{"compound": "RbLi2Ga2(BO3)3", "space_group": "No. 13", "system": "at 600 K", "method": "r2SCAN", "isochoric heat capacity [MJ/(m³ K)]": 3.02}
{"compound": "RbWO(P2O7)", "space_group": "P21/c", "system": "at 300 K", "method": "r²SCAN+U", "isochoric heat capacity [MJ/(m³ K)]": 1.86}